Computed values

Within r²SCAN, tetragonal VAgAl2 intermetallic (P4/mmm, no. 123) (remark: metallic, and in good metals electrons carry most of the heat) is found to have a bulk over shear modulus of 1.86, a longitudinal sound speed of 5.95 km/s, a transverse sound speed of 3.33 km/s, a mean sound speed of 3.70 km/s, a Debye temperature of 445 K and a minimum lattice thermal conductivity of 1.1 W/(m K).

Within r²SCAN, trigonal SrTiV2O8 (strontium titanium vanadium oxide) (P-3m1, no. 164) is found to have a bulk over shear modulus of 2.40, a longitudinal sound speed of 6.11 km/s, a transverse sound speed of 3.16 km/s, a mean sound speed of 3.54 km/s, a Debye temperature of 431 K and a minimum lattice thermal conductivity of 1.2 W/(m K).

hexagonal Sc2TiZn6 intermetallic (P6/mmm, no. 191) was studied in r²SCAN (remark: metallic, and in good metals electrons carry most of the heat), where its bulk over shear modulus equals 1.44, its longitudinal sound speed equals 5.46 km/s, its transverse sound speed equals 3.28 km/s, its mean sound speed equals 3.63 km/s, its Debye temperature equals 425 K and its minimum lattice thermal conductivity equals 1.0 W/(m K).

Within r²SCAN, tetragonal LaCu4P3 (lanthanum copper phosphide) (P4/mmm, no. 123) (remark: metallic, and in good metals electrons carry most of the heat) is found to have a bulk over shear modulus of 2.40, a longitudinal sound speed of 5.15 km/s, a transverse sound speed of 2.67 km/s, a mean sound speed of 2.99 km/s, a Debye temperature of 354 K and a minimum lattice thermal conductivity of 0.93 W/(m K).

SrPtSb2 (P21/m) was studied in r2SCAN+rVV10 (remark: metallic, and in good metals electrons carry most of the heat), where its bulk over shear modulus equals 3.08, its longitudinal sound speed equals 3.53 km/s, its transverse sound speed equals 1.68 km/s, its mean sound speed equals 1.89 km/s, its Debye temperature equals 189 K and its minimum lattice thermal conductivity equals 0.43 W/(m K).

Within r²SCAN, hexagonal YNiCu4 intermetallic (P-6m2, no. 187) (remark: metallic, and in good metals electrons carry most of the heat) is found to have a bulk over shear modulus of 2.43, a longitudinal sound speed of 5.12 km/s, a transverse sound speed of 2.64 km/s, a mean sound speed of 2.95 km/s, a Debye temperature of 363 K and a minimum lattice thermal conductivity of 0.99 W/(m K).

CsNp(SO4)2 (P21/c) was studied in r²SCAN, where its bulk over shear modulus equals 1.96, its longitudinal sound speed equals 3.25 km/s, its transverse sound speed equals 1.79 km/s, its mean sound speed equals 2.00 km/s, its Debye temperature equals 239 K and its minimum lattice thermal conductivity equals 0.61 W/(m K).

ErIrGe2 (Immm) was studied in r²SCAN (remark: metallic, and in good metals electrons carry most of the heat), where its bulk over shear modulus equals 2.37, its longitudinal sound speed equals 4.38 km/s, its transverse sound speed equals 2.27 km/s, its mean sound speed equals 2.55 km/s, its Debye temperature equals 286 K and its minimum lattice thermal conductivity equals 0.71 W/(m K).